1. tetragonal Hf2MnCo2Al5 (P4/mbm): r²SCAN occupation n_5d per Hf atom 3.1, band center ε_5d − EF of occupied Hf states -2.56 eV, occupation n_3d per Mn atom 5.7, band center ε_3d − EF of occupied Mn states -2.88 eV, occupation n_3d per Co atom 8.0, band center ε_3d − EF of occupied Co states -1.89 eV
2. triclinic W3TeO12 (P1): r²SCAN occupation n_5d per W atom 3.0, W 5d-band center vs. VBM (occupied states) -4.34 eV, occupation n_5s per Te atom 0.6, Te 5s-band center vs. VBM (occupied states) -10.07 eV, occupation n_5p per Te atom 1.2, Te 5p-band center vs. VBM (occupied states) -6.05 eV
3. orthorhombic HfTaB2 (Amm2): r²SCAN occupation n_5d per Hf atom 3.0, band center ε_5d − EF of occupied Hf states -2.66 eV, occupation n_5d per Ta atom 3.9, band center ε_5d − EF of occupied Ta states -2.58 eV, occupation n_2p per B atom 2.5, band center ε_2p − EF of occupied B states -3.94 eV
4. orthorhombic V6Mn5Ga (Immm): r²SCAN occupation n_4p per Ga atom 2.9, band center ε_4p − EF of occupied Ga states -3.06 eV
5. orthorhombic Ir4CuB3 (Pmmm): r²SCAN occupation n_5d per Ir atom 7.9, band center ε_5d − EF of occupied Ir states -3.90 eV, occupation n_3d per Cu atom 9.7, band center ε_3d − EF of occupied Cu states -2.55 eV, occupation n_2p per B atom 2.5, band center ε_2p − EF of occupied B states -5.42 eV
6. orthorhombic Hf2RhIr (Pmmn): r²SCAN occupation n_5d per Hf atom 2.9, band center ε_5d − EF of occupied Hf states -3.30 eV, occupation n_4d per Rh atom 8.3, band center ε_4d − EF of occupied Rh states -3.18 eV, occupation n_5d per Ir atom 7.9, band center ε_5d − EF of occupied Ir states -3.60 eV
7. orthorhombic LaPtAl3 (Pnma): r²SCAN occupation n_3p per Al atom 2.1, band center ε_3p − EF of occupied Al states -3.19 eV
8. monoclinic SrLaMnNbO6 (Pc): r2SCAN+U occupation n_5d per La atom 1.2, La 5d-band center vs. VBM (occupied states) -3.97 eV, occupation n_4f per La atom 0.2, La 4f-band center vs. VBM (occupied states) -2.98 eV, occupation n_3d per Mn atom 5.2, Mn 3d-band center vs. VBM (occupied states) -2.37 eV
9. SrPdTeO6 (P312): r²SCAN occupation n_4d per Pd atom 7.8, Pd 4d-band center vs. VBM (occupied states) -3.46 eV, occupation n_5s per Te atom 0.7, Te 5s-band center vs. VBM (occupied states) -9.38 eV, occupation n_5p per Te atom 1.2, Te 5p-band center vs. VBM (occupied states) -5.38 eV
10. triclinic C20H5F5 (P-1): r2SCAN+rVV10 occupation n_2p per C atom 2.6, C 2p-band center vs. VBM (occupied states) -5.10 eV, occupation n_1s per H atom 0.7, H 1s-band center vs. VBM (occupied states) -6.07 eV, occupation n_2p per F atom 5.0, F 2p-band center vs. VBM (occupied states) -6.93 eV
11. Rb2CmNb2O7 (Cmcm): r²SCAN occupation n_4p per Rb atom 5.9, band center ε_4p − EF of occupied Rb states -13.13 eV, Cm 6d PDOS per atom integrated over occupied states 1.1, centre of gravity of the filled curium 6d states with respect to the Fermi energy -6.46 eV, Cm 5f PDOS per atom integrated over occupied states 7.1, centre of gravity of the filled curium 5f states with respect to the Fermi energy -4.44 eV
12. tetragonal MgNb5O8 (P4/m): r²SCAN occupation n_4d per Nb atom 3.3, band center ε_4d − EF of occupied Nb states -4.05 eV, occupation n_2p per O atom 4.9, band center ε_2p − EF of occupied O states -5.77 eV
13. rhombohedral CaSnO3 (R-3c): r²SCAN occupation n_5s per Sn atom 0.6, Sn 5s-band center vs. VBM (occupied states) -6.35 eV, occupation n_5p per Sn atom 0.9, Sn 5p-band center vs. VBM (occupied states) -3.52 eV, occupation n_2p per O atom 5.2, O 2p-band center vs. VBM (occupied states) -1.63 eV
14. cubic HfCr4Al (F-43m): r²SCAN occupation n_5d per Hf atom 3.1, band center ε_5d − EF of occupied Hf states -2.07 eV, occupation n_3d per Cr atom 5.1, band center ε_3d − EF of occupied Cr states -2.09 eV, occupation n_3p per Al atom 2.5, band center ε_3p − EF of occupied Al states -3.04 eV
15. Np3ZrP4 (Cmmm): r²SCAN occupation n_6d per Np atom 2.4, occupation n_5f per Np atom 4.1, band center ε_5f − EF of occupied Np states -0.99 eV, occupation n_4d per Zr atom 2.8, band center ε_4d − EF of occupied Zr states -2.83 eV, occupation n_3p per P atom 3.6
16. BaS3O9 (P21): r²SCAN occupation n_5p per Ba atom 6.0, Ba 5p-band center vs. VBM (occupied states) -10.20 eV, occupation n_3p per S atom 1.6, S 3p-band center vs. VBM (occupied states) -5.48 eV, occupation n_2p per O atom 4.8, O 2p-band center vs. VBM (occupied states) -2.85 eV